{"formula": "Co(SO4)2", "sg": "C2/m, monoclinic", "xc": "DFT-HSE06", "theoretical bandgap [eV]": 2.33}
{"formula": "KH2F3", "sg": "C2/c", "xc": "DFT-HSE06", "theoretical bandgap [eV]": 9.64}
{"formula": "Cs2CuF8", "sg": "C2/m", "xc": "DFT-HSE06", "theoretical bandgap [eV]": 2.09}
{"formula": "LaRu3V2O14", "sg": "C2, monoclinic", "xc": "r²SCAN+U", "theoretical bandgap [eV]": 0.63}
{"formula": "Hf2Zr2CN3", "sg": "P3m1, trigonal", "case": "+3% biaxial strain in the (0001) plane, other dimensions held", "xc": "DFT-PBEsol", "theoretical bandgap [eV]": 0.00}
{"formula": "Fe9Co7", "sg": "Pm-3m, cubic", "xc": "DFT-r2SCAN", "theoretical bandgap [eV]": 0.00}
{"formula": "C4H6N6Se3", "sg": "C2/c, monoclinic", "xc": "DFT (LDA)", "theoretical bandgap [eV]": 1.27}
{"formula": "Rh5Co", "sg": "P-3m1, trigonal", "case": "+1% biaxial strain in the (0001) plane, other dimensions held", "xc": "DFT-HSE06", "theoretical bandgap [eV]": 0.00}
{"formula": "pyroxene-type BiGaO3", "case": "-2.4% uniaxial strain along [001]", "xc": "DD-r²SCANH", "theoretical bandgap [eV]": 3.76}
{"formula": "Ba3(BO3)2 (barium orthoborate)", "sg": "Pnnm, orthorhombic", "xc": "DFT-HSE06", "theoretical bandgap [eV]": 4.73}
{"formula": "SnAs2S6", "sg": "R3, rhombohedral", "xc": "TASK", "theoretical bandgap [eV]": 1.72}
{"formula": "Ti2Au3Zn3", "sg": "R3m", "xc": "DFT-r2SCAN", "theoretical bandgap [eV]": 0.00}
{"formula": "BaCaCdBi2", "sg": "Cmc21, orthorhombic", "xc": "DFT-HSE06", "theoretical bandgap [eV]": 0.53}
{"formula": "CaRuPb2O6", "sg": "R3, rhombohedral", "case": "R3 order with 71% unlike pairs", "xc": "DFT-HSE06", "remark": "doubtful", "theoretical bandgap [eV]": 0.27}
{"formula": "Ga2GeO5", "sg": "Pnnm, orthorhombic", "xc": "an optimally tuned hybrid with spin-orbit coupling", "theoretical bandgap [eV]": 5.59}
{"formula": "TaFe7", "sg": "Fm-3m, cubic", "case": "on the lattice of TaPd7", "xc": "DFT-r2SCAN", "theoretical bandgap [eV]": 0.00}
{"formula": "wurtzite carborundum", "case": "+0.75% biaxial strain in the (11-20) plane", "observed": "unstrained SiC (2H, P63mc): band gap 3.2 eV", "xc": "GFN1-xTB (tight binding)", "theoretical bandgap [eV]": 2.64}
{"formula": "Li6CoOF6", "sg": "C2/m, monoclinic", "xc": "r²SCAN+U", "theoretical bandgap [eV]": 2.71}
{"formula": "K2Cd2Te2S", "sg": "C2/m, monoclinic", "xc": "DFT-HSE06", "theoretical bandgap [eV]": 2.44}
{"formula": "RbK2Ag3P2", "sg": "R-3m, rhombohedral", "xc": "DFT-HSE06", "theoretical bandgap [eV]": 1.70}
{"formula": "In3AlP3As", "sg": "Amm2, orthorhombic", "xc": "sX-LDA", "theoretical bandgap [eV]": 0.99}
{"formula": "wurtzite-derived orthorhombic zinc tin nitride(100) slab", "sg": "Pna21, orthorhombic", "case": "8.8 Å film", "xc": "HSE12s", "theoretical bandgap [eV]": 0.91}
{"formula": "Zr5BSn3", "sg": "P63/mcm, hexagonal", "case": "+0.5% uniaxial strain along [1-100]", "xc": "DFT-r2SCAN", "theoretical bandgap [eV]": 0.00}
{"formula": "Zn5SSe2Te2", "sg": "I-4m2", "case": "(100) surface, 8.2 Å film", "xc": "DFT-HSE06", "theoretical bandgap [eV]": 2.41}
{"formula": "CsAgCl4", "sg": "C2/c, monoclinic", "xc": "DFT-HSE06", "theoretical bandgap [eV]": 2.13}
{"formula": "Hf3ZrO8", "sg": "I-42m", "case": "-2% biaxial strain in the (001) plane", "xc": "DFT-r2SCAN", "theoretical bandgap [eV]": 5.14}
{"formula": "Hf4SnTe5", "sg": "C2/m, monoclinic", "xc": "DFT-HSE06", "theoretical bandgap [eV]": 0.00}
{"formula": "CaGa2Sb", "sg": "P4/mmm, tetragonal", "xc": "DFT-HSE06", "theoretical bandgap [eV]": 0.00}
{"formula": "Ba7Nb4MoO20", "sg": "P3m1", "xc": "DFT-HSE06", "theoretical bandgap [eV]": 4.04}
{"formula": "Sn4Pb2Se3Te3", "sg": "P2/m", "case": "at 2 GPa", "xc": "DFT-r2SCAN", "theoretical bandgap [eV]": 0.00}
{"formula": "Al2S3 (dialuminum trisulfide)", "sg": "Cm, monoclinic", "observed": "Al2S3 (wurtzite): band gap 4.1 eV (298 K)", "xc": "HSE06+D3(BJ)", "theoretical bandgap [eV]": 2.72}
{"formula": "GeSeTe", "sg": "P3m1, trigonal", "case": "two-dimensional structure, 3 layers", "xc": "HSE06+D3(BJ)", "theoretical bandgap [eV]": 0.00}